Calculated properties

Within r²SCAN+rVV10, NaAg2TcCl8 (space group P2/m) is found to have a mean Bader charge (Na) of 0.88 e, a mean Bader charge (Ag) of 0.73 e, a mean Bader charge (Tc) of 1.72 e and a mean Bader charge (Cl) of -0.51 e.
Within DFT (r2SCAN), Ge2C (space group Cmmm) is found to have a density of 4.58 g/cm³, an energy above competing phases of 50 meV/atom, a cohesive energy of 5.07 eV/atom and a states at Fermi level of 0.01 per eV per atom.
melt-quenched amorphous TiO2-ZnO-Nb2O5 (molar ratio 51.9:37.6:10.5) was studied in r²SCAN+rVV10 (remark: a learned potential made the glass), where its harmonic heat capacity (500 K) equals 0.675 J/(g K) and its harmonic heat capacity (600 K) equals 0.698 J/(g K).
ScZrV2As2 (space group I4mm) was studied in PET-OMAD-S (machine-learned potential), where its lowest optical phonon at the zone centre (negative if imaginary) equals 132.5 cm⁻¹.
CdYAsSe (space group R3m) was studied in PET-OMat-S (machine-learned potential), where its bulk modulus equals 41 GPa.
Within r²SCAN+U+rVV10, MoO(PO4) (space group P4/n) is found to have a mean phonon frequency (Mo) of 278 cm-1, a mean phonon frequency (P) of 645 cm-1 and a mean phonon frequency (O) of 515 cm-1.
Within DFT (r2SCAN), V3Mo2B6 (space group Cmmm) is found to have a density of 6.77 g/cm³, an energy above competing phases of 3 meV/atom, a cohesive energy of 6.42 eV/atom and a states at Fermi level of 0.38 per eV per atom.
Within r²SCAN+DMFT at 600 K, VO (space group Pm-3m) (double counting: following, bands: r2scan, kelvin: 600) is found to have a resistivity's change with a tenth of the assumed scattering rate of 76 %.
Ca2ZnZrS5 (space group Cmc2_1) was studied in r²SCAN shifted to the HSE06 gap, where its theoretical onset above band gap equals 0.42 eV, its onset of direct absorption at 10 per μm equals 3.33 eV, its direct absorption at 589 nm equals 0.50 per μm and its efficiency of an ideal solar cell 0.5 μm thick by direct absorption equals 15.0 %.
CsCl-type GdCu was studied in DFT (r2SCAN), where its states at the Fermi level per eV per atom of its element (Gd 5d) equals 0.64, its states at the Fermi level per eV per atom of its element (Gd 4f) equals 0.038 and its states at the Fermi level per eV per atom of its element (Cu 3d) equals 0.091.
Within DFT (LDA), nevskite (BiSe) is found to have a bulk modulus of 47 GPa.
Within DFT (r2SCAN), In4BP4Sb (space group R3m) (pressure: 3 GPa) is found to have a volume of 23.7 Å³/atom.
Within r²SCAN with HSE06 band edges, HfN on GaAs(110) (remark: this method failed a lab check: a barrier's change between two contacts on one III–V crystal; this method failed a lab check: a barrier's change between two nitrides or other such compounds on Si or Ge) is found to have an electron barrier of 0.77 eV and a hole barrier of 0.45 eV.
Within DFT (r2SCAN), Cs3Pb2PaO6 (space group P-3m1) is found to have a volume of 23.1 Å³/atom.
P63/mmc MoS2(0001) on Pm-3m KMgH3(110) was studied in r²SCAN+rVV10, where its work of separation equals 0.25 J/m², its shortest distance across equals 2.71 Å and its interface dipole equals 0.09 eV.
Within r²SCAN+rVV10, EuMg8Hg23Te32 (space group P-42m) is found to have a volume of 34.8 Å³/atom.
Br as an interstitial at the interface of Si0.75Ge0.25 on Si(001) (1.69×10¹⁴ per cm²) was studied in DFT (r2SCAN) (remark: the alloy is an ordered stand-in), where its energy relative to the main interface site (as an interstitial, in the interior of Si) equals 0.18 eV, its energy relative to the main interface site (as an interstitial, in the interface) equals 0.00 eV and its energy relative to the main interface site (as an interstitial, in the interior of Si0.75Ge0.25) equals -0.02 eV.
the (101) TbRh2Si2 surface (space group I4/mmm) (outermost layer Tb, subsurface Rh) was studied in DFT (r2SCAN), where its work function equals 2.62 eV.
Within r²SCAN+U, cubic perovskite RbNiF3 is found to have an electron density of states mass of 5.2 m_e, an effective density of conduction states at 300 K of 3e+20 per cm³, a distance to the next conduction band of its spin of 0.32 eV, a hole mass of 12 m_e, a hole density of states mass of 21 m_e and an effective density of valence states at 300 K of 2.5e+21 per cm³.
Within r²SCAN shifted to the HSE06 gap, CuCrS2 (space group R3m) is found to have a refractive index at long wavelengths of 3.13, an electronic permittivity of 9.77, a refractive index at 589 nm of 3.85, a birefringence at long wavelengths of 0.165, a birefringence at 589 nm of 0.412 and an onset of direct absorption at 1 per μm of 2.21 eV.
Within MACE-MPA-0 (machine-learned potential), In4Al3PAs6 (space group R3m) is found to have a formation energy of -0.32 eV/atom.
Fe2Co3Si (space group Cmmm) was studied in DFT (r2SCAN), where its magnetisation equals 1.86 T and its spin polarisation at Fermi level equals -2 %.
Within DFT (r2SCAN), Sc2GeTe4 (space group C2/m) is found to have a Frohlich binding (hole) of 19 meV and a Frohlich binding (electron) of 14 meV.
IrAl2 (space group Pnma) was studied in DFT (r2SCAN), where its permittivity at 633 nm (ε1) equals 7.8 and its permittivity at 633 nm (ε2) equals 10.